{"compound": "CuMo2O7", "space_group": "C2/c", "method": "r²SCAN", "unit cell volume (Z = 4) [Å³]": 466.0, "volume per atom [Å³]": 11.65}
{"compound": "Cs2Li2PtO4", "space_group": "C2/m", "method": "SevenNet-0 (machine-learned potential)", "unit cell volume (Z = 2) [Å³]": 269.7}
{"compound": "CdInPSe", "space_group": "R3m", "method": "r²SCAN", "unit cell volume (hexagonal axes) [Å³]": 326.0, "number of formula units Z": 3}
{"compound": "Pu2AsP", "space_group": "P4/mmm", "method": "r²SCAN", "unit cell volume [Å³]": 98.44, "number of formula units Z": 1, "volume per atom [Å³]": 24.61}
{"compound": "Zr3MoN4", "space_group": "P-6m2", "method": "SevenNet-0 (machine-learned potential)", "unit cell volume [Å³]": 93.22, "number of formula units Z": 1, "volume per atom [Å³]": 11.65}
{"compound": "ZnAlF5", "space_group": "Immm", "method": "r²SCAN", "unit cell volume (Z = 2) [Å³]": 160.9}
{"compound": "NaPbCoH6", "space_group": "F-43m", "method": "GGA-PBEsol", "unit cell volume [Å³]": 365.1, "number of atoms in the cell": 36}
{"compound": "NaAg2SbS4", "space_group": "I-42m", "method": "LDA", "unit cell volume (16 atoms) [Å³]": 379.4}
{"compound": "CsGaS2-mC16", "method": "RPBE", "unit cell volume [Å³]": 582.2, "number of atoms in the cell": 16}
{"compound": "La4Fe4Si3Ge5", "space_group": "Cm", "method": "GGA-PBEsol", "unit cell volume [Å³]": 582.3, "number of atoms in the cell": 32, "volume per atom [Å³]": 18.20}
{"compound": "Y5RhPd4", "space_group": "P4/mmm", "method": "r²SCAN", "unit cell volume [Å³]": 211.1, "number of atoms in the cell": 10}
{"compound": "InTlBi2", "space_group": "P3m1", "method": "GGA-PBE", "unit cell volume [Å³]": 164.7, "number of atoms in the cell": 4}
{"compound": "NbSiC2", "space_group": "P-4m2", "method": "SevenNet-0 (machine-learned potential)", "unit cell volume [Å³]": 49.54, "number of atoms in the cell": 4, "volume per atom [Å³]": 12.38}
{"compound": "MoCo3Ge4", "space_group": "R3", "method": "GGA-PBEsol", "unit cell volume (hexagonal axes, 24 atoms) [Å³]": 312.4}
{"compound": "Li2MgSiO4", "space_group": "I-42m", "method": "r²SCAN", "unit cell volume (Z = 2) [Å³]": 160.6}
{"compound": "Bi2GeO5", "space_group": "Pnma", "method": "r²SCAN", "unit cell volume (32 atoms) [Å³]": 480.3, "volume per atom [Å³]": 15.01}